Cu4Sb in I4/m by DFT-r2SCAN → energy above hull 104 meV/atom, cohesive energy 3.52 eV/atom, states at Fermi level 0.28 per eV per atom, unenhanced Sommerfeld coefficient 3.35 mJ/(mol K²), density 9.06 g/cm³, formation energy with spin-orbit coupling 0.107 eV/atom
VMo2CrN4 in P3m1 by PBEsol+DMFT → electronic heat capacity coefficient γ 11.344 mJ/(mol K²)
CdBe2Se3 in Fdd2, orthorhombic by DFT-r2SCAN → isochoric heat capacity (50 K) 36.6 J/(mol K), isochoric heat capacity (100 K) 74.4 J/(mol K), isochoric heat capacity (200 K) 113.4 J/(mol K), isochoric heat capacity (298 K) 129.6 J/(mol K), isochoric heat capacity (600 K) 144.0 J/(mol K), isochoric heat capacity (1000 K) 147.6 J/(mol K)
AlCo2Cu4 in P1, triclinic by PBEsol+DMFT → electronic heat capacity coefficient γ 37.177 mJ/(mol K²)
Sc7Rh2Te2 in Imm2, orthorhombic by DFT-r2SCAN → energy above hull 4 meV/atom, cohesive energy 4.87 eV/atom, states at Fermi level 0.74 per eV per atom, unenhanced Sommerfeld coefficient 19.1 mJ/(mol K²), density 5.31 g/cm³, formation energy with spin-orbit coupling -0.899 eV/atom
Ba4Cu3Ga in Pmm2, orthorhombic by DFT-r2SCAN → energy above hull 66 meV/atom, cohesive energy 2.92 eV/atom, states at Fermi level 0.87 per eV per atom, unenhanced Sommerfeld coefficient 16.40 mJ/(mol K²), density 5.18 g/cm³
ordered Ti2PdSi1.5Ge0.5 in Amm2, orthorhombic by PBEsol+DMFT → electronic heat capacity coefficient γ 7.425 mJ/(mol K²)
RhPtBi2 in P-3m1, trigonal by DFT-r2SCAN → energy above hull 6 meV/atom, cohesive energy 4.15 eV/atom, states at Fermi level 0.51 per eV per atom, unenhanced Sommerfeld coefficient 4.80 mJ/(mol K²), density 13.51 g/cm³, formation energy with spin-orbit coupling -0.129 eV/atom
Ba4CoOs2O12 in R-3m, rhombohedral by r²SCAN+U → energy above hull 0.0 meV/atom, states at Fermi level 0.28 per eV per atom, unenhanced Sommerfeld coefficient 12.7 mJ/(mol K²), density 7.54 g/cm³, formation energy with spin-orbit coupling -2.213 eV/atom
orthorhombic perovskite NaZnF3 by DFT-r2SCAN → isochoric heat capacity (50 K) 21.0 J/(mol K), isochoric heat capacity (100 K) 58.5 J/(mol K), isochoric heat capacity (200 K) 96.5 J/(mol K), isochoric heat capacity (298 K) 110.0 J/(mol K), isochoric heat capacity (600 K) 120.5 J/(mol K), isochoric heat capacity (1000 K) 123.5 J/(mol K)
Mg14NiCoO16 in Pmmm, orthorhombic by r²SCAN+U → isochoric heat capacity (50 K) 19 J/(mol K), isochoric heat capacity (100 K) 141 J/(mol K), isochoric heat capacity (200 K) 438 J/(mol K), isochoric heat capacity (298 K) 595 J/(mol K), isochoric heat capacity (600 K) 739 J/(mol K), isochoric heat capacity (1000 K) 774 J/(mol K)
Ca2MgPt2 in Immm, orthorhombic by DFT-r2SCAN → vibrational entropy (50 K) 25.5 J/(mol K), vibrational entropy (100 K) 71.0 J/(mol K), vibrational entropy (200 K) 140.0 J/(mol K), vibrational entropy (298 K) 186.0 J/(mol K), vibrational entropy (600 K) 271.0 J/(mol K), vibrational entropy (1000 K) 334.0 J/(mol K)
Ti6Fe5Pt in Cmmm, orthorhombic by DFT-r2SCAN → energy above hull 17 meV/atom, cohesive energy 5.12 eV/atom, states at Fermi level 0.63 per eV per atom, unenhanced Sommerfeld coefficient 17.8 mJ/(mol K²), density 7.62 g/cm³, formation energy with spin-orbit coupling -0.363 eV/atom
Na3Zn2O4 in Pnnm, orthorhombic by DFT-r2SCAN → energy above hull 62 meV/atom, cohesive energy 3.39 eV/atom, states at Fermi level 0.40 per eV per atom, unenhanced Sommerfeld coefficient 8.46 mJ/(mol K²), density 3.95 g/cm³
Sr2ScPt3Ge4 in P-4m2, tetragonal by DFT-r2SCAN → energy above hull 100 meV/atom, cohesive energy 4.88 eV/atom, states at Fermi level 0.46 per eV per atom, unenhanced Sommerfeld coefficient 10.8 mJ/(mol K²), density 8.86 g/cm³, formation energy with spin-orbit coupling -0.849 eV/atom
a-Si25.8Li10.2Na4.9O59.1 by r²SCAN+rVV10 (remark: a learned potential made the glass) → vibrational entropy at 300 K 1.86 k_B per atom, zero-point energy 94.9 meV/atom
Sm2Co5Ga2 in R-3m, rhombohedral by DFT-r2SCAN → states at Fermi level 0.56 per eV per atom, unenhanced Sommerfeld coefficient 11.88 mJ/(mol K²), density 8.82 g/cm³, net moment without 4f moments 2.48 μB per formula unit
ZrTiVMn3 in P63mc, hexagonal, double counting: fixed, bands: pbesol, kelvin: 600 by PBEsol+DMFT at 600 K with a fixed double counting → magnetic ions' share of the states at the poorer edge of the gap by DMFT, taken as 0 if there is no gap or a wide band sets it 0.00 %, electronic heat capacity coefficient by DMFT 27.0 mJ/(mol K²)
PdAu15 in P-6m2, hexagonal by DFT-r2SCAN → vibrational entropy (50 K) 166 J/(mol K), vibrational entropy (100 K) 378 J/(mol K), vibrational entropy (200 K) 634 J/(mol K), vibrational entropy (298 K) 789 J/(mol K), vibrational entropy (600 K) 1066 J/(mol K), vibrational entropy (1000 K) 1269 J/(mol K)
Hf2VPt in P4/mmm, tetragonal, (110)-oriented surface, 4.6 Å slab by PBEsol+DMFT → electronic heat capacity coefficient γ 13.268 mJ/(mol K²)
Na4SrFe3P4O16 in P21/c, monoclinic by a learned potential, harmonic, at constant volume, without any electrons' part, on a structure that the potential relaxed and DFT didn't → harmonic heat capacity at 298 K by a learned potential 493 J/(mol K)
Hf2MoCo6Al3 in P4/mmm, tetragonal, (001) biaxial strain, ε = +1.2% by PBEsol+DMFT → electronic heat capacity coefficient γ 55.02 mJ/(mol K²)
Ag3(O2)F2 in C2/m by DFT-r2SCAN → energy above hull 104 meV/atom, cohesive energy 2.90 eV/atom, states at Fermi level 0.19 per eV per atom, unenhanced Sommerfeld coefficient 3.08 mJ/(mol K²), density 6.89 g/cm³
CaPt3Ge2 in C2/m, monoclinic by DFT-r2SCAN → energy above hull 0.0 meV/atom, cohesive energy 5.28 eV/atom, states at Fermi level 0.34 per eV per atom, unenhanced Sommerfeld coefficient 4.74 mJ/(mol K²), density 11.99 g/cm³, formation energy with spin-orbit coupling -0.770 eV/atom